Simulation summary

LaSbS2Br2 in P21/c was studied in r²SCAN+rVV10, where its average La Bader charge equals 2.00 e, its average Sb Bader charge equals 1.31 e, its average S Bader charge equals -0.96 e and its average Br Bader charge equals -0.69 e.

Within r2SCAN, Y4GaAl in C2/c is found to have an average atomic basin volume of yttrium from Bader analysis of 23.0 Å^3, an average atomic basin volume of gallium from Bader analysis of 33.0 Å^3 and an average atomic basin volume of aluminum from Bader analysis of 43.3 Å^3.